{"formula": "Al2ZnSrO5", "sg": "C2", "xc": "optB88-vdW", "cell volume V [Å³]": 223.3, "number of atoms in the cell": 18}
{"formula": "AgZrCd", "sg": "P63/mmc", "xc": "BLYP", "cell volume V (6 atoms) [Å³]": 126.7}
{"formula": "CaSrBa2Se4", "sg": "P2/m", "xc": "r²SCAN", "cell volume V [Å³]": 259.8, "number of formula units Z": 1}
{"formula": "GaInN2", "sg": "R3m", "xc": "MACE-MPA-0+D3(BJ) (machine-learned potential)", "cell volume V (hexagonal axes) [Å³]": 161.9, "number of formula units Z": 3}
{"formula": "CuAgCs2O2", "sg": "Pnnm", "xc": "r²SCAN", "cell volume V [Å³]": 335.8, "number of formula units Z": 2}
{"formula": "PtLu6Ge2Si8", "sg": "Pmm2", "xc": "r²SCAN", "cell volume V [Å³]": 316.9, "number of formula units Z": 1}
{"formula": "AgCd", "sg": "Immm", "xc": "r²SCAN", "cell volume V [Å³]": 155.6, "number of formula units Z": 4}
{"formula": "InYS2", "sg": "R-3m", "xc": "HSE06", "cell volume V (hexagonal axes) [Å³]": 309.8, "number of atoms in the cell": 12, "volume per atom [Å³]": 25.82}
{"formula": "Zn4YGe2", "sg": "Cmc21", "xc": "r²SCAN", "cell volume V [Å³]": 1519, "number of formula units Z": 12}
{"formula": "3R-MoSe2", "xc": "GFN1-xTB (tight binding)", "remark": "doubtful: it relaxed to a cell whose proportions differ from the given one's by over 8%", "cell volume V (hexagonal axes, 9 atoms) [Å³]": 181.5}
{"formula": "CaHf4Ge4", "sg": "P21/c", "xc": "r²SCAN", "cell volume V (Z = 4) [Å³]": 709.9}
{"formula": "In5P4As", "sg": "Imm2", "xc": "MACE-MPA-0 (machine-learned potential)", "cell volume V [Å³]": 544.5, "number of formula units Z": 2}
{"formula": "Cu2Si2O7", "sg": "R3", "xc": "r2SCAN+U", "cell volume V (hexagonal axes) [Å³]": 1408, "number of atoms in the cell": 99}
{"formula": "MnCo2Al3", "sg": "P4/mmm", "xc": "AM05", "cell volume V (6 atoms) [Å³]": 69.85, "volume per atom [Å³]": 11.64}
{"formula": "PtNi3", "sg": "Pmmm", "xc": "r²SCAN", "cell volume V [Å³]": 47.64, "number of formula units Z": 1}
{"formula": "chalcopyrite GaAgTe2", "xc": "r²SCAN", "cell volume V [Å³]": 490.4, "number of formula units Z": 4}
{"formula": "LaNa3O3", "sg": "Pm-3m", "xc": "OFR2", "cell volume V (7 atoms) [Å³]": 113.4}
{"formula": "ordered Cs0.5Na0.5Cl", "sg": "Fm-3m", "xc": "r2SCAN+rVV10", "cell volume V (16 atoms) [Å³]": 464.5}
{"formula": "Ti3HfN", "sg": "Pmn21", "xc": "r²SCAN", "cell volume V (10 atoms) [Å³]": 155.5, "volume per atom [Å³]": 15.55}
{"formula": "K3HI2", "sg": "Pnma", "xc": "r2SCAN+rVV10", "cell volume V [Å³]": 874.1, "number of formula units Z": 4}
{"formula": "hcp Cu", "xc": "GGA-PBEsol", "cell volume V (2 atoms) [Å³]": 22.73}
{"formula": "K3BP2", "sg": "C2/c", "xc": "r²SCAN", "cell volume V (24 atoms) [Å³]": 695.5}
{"formula": "RbF", "sg": "P63/mmc", "xc": "PET-MAD-S 1.6 (machine-learned potential)", "cell volume V (4 atoms) [Å³]": 108.4}
{"formula": "Zn2Ba", "sg": "Imma", "xc": "r2SCAN+rVV10", "cell volume V [Å³]": 301.0, "number of atoms in the cell": 12}
{"formula": "Cd4HgS4Te", "sg": "Cm", "xc": "HSE06", "cell volume V (20 atoms) [Å³]": 545.4, "volume per atom [Å³]": 27.27}
{"formula": "InS", "sg": "P63/mmc", "xc": "MACE-MPA-0+D3(BJ) (machine-learned potential)", "cell volume V (8 atoms) [Å³]": 217.0, "volume per atom [Å³]": 27.12}
{"formula": "InTa", "sg": "P213", "xc": "HSE06", "cell volume V [Å³]": 159.7, "number of formula units Z": 4}
{"formula": "ordered Mg0.5Cd0.5S", "sg": "R-3m", "xc": "r²SCAN", "cell volume V (hexagonal axes, 12 atoms) [Å³]": 228.2}
{"formula": "InBr2I", "sg": "P63/mmc", "xc": "r²SCAN", "remark": "doubtful: two programs disagree under PBEsol", "cell volume V [Å³]": 379.0, "number of formula units Z": 2}
{"formula": "K2NaOCl", "sg": "P4/mbm", "xc": "LDA", "cell volume V (10 atoms) [Å³]": 223.5}
{"formula": "SrMgSe2", "sg": "R-3m", "xc": "GGA-PBEsol", "cell volume V (hexagonal axes) [Å³]": 297.2, "number of formula units Z": 3}
{"formula": "BaGeO2", "sg": "P-1", "xc": "HSE06", "cell volume V [Å³]": 1481, "number of formula units Z": 20}